Simulation summary

Within DFT (PBEsol), Ga3AlAs2Sb2 (space group Pmm2) is found to have a unit cell volume of 205.6 Å³ and a number of formula units Z of 1.
Within DFT (PBEsol), Ta3Ge5 (space group Pmmm) is found to have a unit cell volume of 135.2 Å³ and a number of formula units Z of 1.
Within DFT (PBE), rhombohedral KHfAsTe (space group R3m, no. 160) is found to have a unit cell volume (hexagonal axes) of 350.4 Å³ and a number of atoms in the cell of 12.
tetragonal Ce2Sb (space group I4/mmm, no. 139) was studied in r2SCAN meta-GGA, where its unit cell volume (12 atoms) equals 372.7 Å³.
antifluorite Mg2Sn (space group Fm-3m) was studied in PET-OMAD-S (machine-learned potential), where its unit cell volume (12 atoms) equals 305.8 Å³ and its volume per atom equals 25.49 Å³.
rhombohedral MgCN2 (space group R-3m, no. 166) was studied in BLYP, where its unit cell volume (hexagonal axes) equals 136.7 Å³, its number of formula units Z equals 3 and its volume per atom equals 11.39 Å³.
Within DFT-LDA, BaSrZnGe (space group Amm2) is found to have a unit cell volume of 237.7 Å³ and a number of atoms in the cell of 8.
Ag2Pt3O8 (space group C2/m) was studied in r2SCAN meta-GGA, where its unit cell volume (Z = 2) equals 338.3 Å³.
Li2UMo2O10 (space group P-1) was studied in r2SCAN meta-GGA, where its unit cell volume (Z = 1) equals 228.0 Å³.
SrAu2Si2 (space group I4/mmm) was studied in DFT-LDA, where its unit cell volume equals 188.8 Å³, its number of formula units Z equals 2 and its volume per atom equals 18.88 Å³.
Within PBE+U, orthorhombic CoNiSnO4 (space group Imma, no. 74) is found to have a unit cell volume (28 atoms) of 330.7 Å³.
tetragonal CuNiGaAl (space group P4mm, no. 99) was studied in DFT (PBEsol), where its unit cell volume equals 49.28 Å³ and its number of atoms in the cell equals 4.
Within r2SCAN meta-GGA, orthorhombic Th2Ir2In (space group Cmmm, no. 65) is found to have a unit cell volume (Z = 2) of 242.8 Å³.
rhombohedral Cs5CuAs2 (space group R-3m, no. 166) was studied in DFT (PBEsol), where its unit cell volume (hexagonal axes, 24 atoms) equals 888.9 Å³.
Within EAM (force field), monoclinic Co2Cu3Fe3 (space group Pm, no. 6) is found to have a unit cell volume of 93.45 Å³, a number of atoms in the cell of 8 and a volume per atom of 11.68 Å³.
hexagonal Au7Cu2 (space group P-62m, no. 189) was studied in r2SCAN meta-GGA, where its unit cell volume equals 147.9 Å³, its number of formula units Z equals 1 and its volume per atom equals 16.43 Å³.
Ba2TiZrO6 (space group P4/mmm) was studied in MACE-MPA-0 (machine-learned potential), where its unit cell volume equals 143.1 Å³ and its number of atoms in the cell equals 10.
Zr3TiSn2 (space group Ibam) was studied in r2SCAN meta-GGA, where its unit cell volume equals 530.2 Å³ and its number of atoms in the cell equals 24.
orthorhombic Li3Co2TaO6 (space group Fddd, no. 70) was studied in r2SCAN+U, where its unit cell volume (96 atoms) equals 893.8 Å³.
Pd7Sb (space group Fm-3m) was studied in r2SCAN meta-GGA, where its unit cell volume (Z = 4) equals 496.6 Å³.
Within HSE06 hybrid DFT, PbHg3S4 (space group P-43m) is found to have a unit cell volume (Z = 1) of 225.5 Å³.
Within r2SCAN meta-GGA, rhombohedral Ta2Mn3Co (space group R-3m, no. 166) is found to have a unit cell volume (hexagonal axes, 18 atoms) of 247.1 Å³.
Within r2SCAN meta-GGA, orthorhombic NaMg2Se2Cl (space group Cmc21, no. 36) is found to have a unit cell volume of 657.6 Å³ and a number of formula units Z of 4.
orthorhombic Ca5VP4 (space group Pmc21, no. 26) was studied in r2SCAN meta-GGA, where its unit cell volume equals 477.8 Å³ and its number of formula units Z equals 2.